Simulation summary

[r2SCAN meta-GGA] tetragonal Ca2Au4ZnGa3 (space group P-4m2): unscreened plasma energy of free electrons = 5.51 eV, least unscreened plasma energy over polarisations = 4.10 eV, lowest plasmon = 11.11 eV, plasmonic quality −ε1/ε2 at 633 nm = 0.79, sunlight absorbed by an opaque piece = 27 %, daylight through a 10 nm film = 30 %
[r2SCAN meta-GGA] orthorhombic YPt2In5 (space group Immm): unscreened plasma energy of free electrons = 4.43 eV, least unscreened plasma energy over polarisations = 3.96 eV, lowest plasmon = 12.56 eV, plasmonic quality −ε1/ε2 at 633 nm = 0.10, sunlight absorbed by an opaque piece = 37 %, daylight through a 10 nm film = 15 %
[r2SCAN meta-GGA] tetragonal ordered Ag3Ga0.25Al0.75 (space group P4/mmm): unscreened plasma energy of free electrons = 7.87 eV, least unscreened plasma energy over polarisations = 7.78 eV, plasmonic quality −ε1/ε2 at 633 nm = 1.8, sunlight absorbed by an opaque piece = 18 %, daylight through a 10 nm film = 37 %, width of hyperbolic range = 0.00 eV
[r2SCAN meta-GGA] B2 AuCd (space group Pm-3m): unscreened plasma energy of free electrons = 9.15 eV, plasmonic quality −ε1/ε2 at 633 nm = 1.0, sunlight absorbed by an opaque piece = 16 %, daylight through a 10 nm film = 20 %, mean interband ε2 from 800 to 2500 nm = 15
[r²SCAN+rVV10] monoclinic Nb2SiTe4 (space group P2/m): unscreened plasma energy of free electrons = 1.78 eV, least unscreened plasma energy over polarisations = 0.41 eV, lowest plasmon = 18.13 eV, sunlight absorbed by an opaque piece = 59 %, daylight through a 10 nm film = 32 %, width of hyperbolic range = 0.07 eV
[r2SCAN meta-GGA] monoclinic LaYCo (space group P21/m): unscreened plasma energy of free electrons = 2.81 eV, least unscreened plasma energy over polarisations = 2.15 eV, lowest plasmon = 10.72 eV, plasmonic quality −ε1/ε2 at 633 nm = 0.01, sunlight absorbed by an opaque piece = 44 %, daylight through a 10 nm film = 25 %
[r2SCAN meta-GGA] Sr2Mg3Cd (space group R-3m): unscreened plasma energy of free electrons = 4.57 eV, least unscreened plasma energy over polarisations = 4.51 eV, lowest plasmon = 9.41 eV, plasmonic quality −ε1/ε2 at 633 nm = 2.1, sunlight absorbed by an opaque piece = 25 %, daylight through a 10 nm film = 50 %
[r2SCAN meta-GGA] orthorhombic Hf2TiNiRh2Al3 (space group Amm2): unscreened plasma energy of free electrons = 2.17 eV, least unscreened plasma energy over polarisations = 1.20 eV, lowest plasmon = 17.07 eV, sunlight absorbed by an opaque piece = 43 %, daylight through a 10 nm film = 19 %, width of hyperbolic range = 0.00 eV